First-principles data

We ran PET-OMat-S (machine-learned potential) on Hf$_3$V intermetallic (Cmcm) and found that its unit-cell volume is 325.4 Å³ and its number of atoms in the cell is 16. We ran DFT-PBEsol on Ga$_2$AlPAs$_2$ (Imm2) and found that its unit-cell volume (Z = 2) is 262.8 Å³ and its volume per atom is 21.90 Å³. We ran GFN1-xTB (tight binding) on SnSi$_5$ (tin silicide) (C2/m) and found that its unit-cell volume is 558.8 Å³ and its number of formula units Z is 4. We ran MACE-MPA-0 (machine-learned potential) on InBSb$_2$ (P3m1) and found that its unit-cell volume is 105.1 Å³ and its number of atoms in the cell is 4. We ran DFT (r2SCAN) on La$_2$AgPb intermetallic (Fm$\bar{3}$m) and found that its unit-cell volume is 483.3 Å³ and its number of formula units Z is 4. We ran DFT (r2SCAN) on Ca$_3$Ni$_2$Ga$_2$ intermetallic (Pbcm) and found that its unit-cell volume is 586.6 Å³ and its number of formula units Z is 4. We ran MACE-MPA-0 (machine-learned potential) on monoclinic HfMo$_2$O$_8$ (C2/c) and found that its unit-cell volume is 597.0 Å³, its number of formula units Z is 4 and its volume per atom is 13.57 Å³. We ran DFT-PBEsol on RbKN2F (C2/m) and found that its unit-cell volume (20 atoms) is 391.8 Å³ and its volume per atom is 19.59 Å³.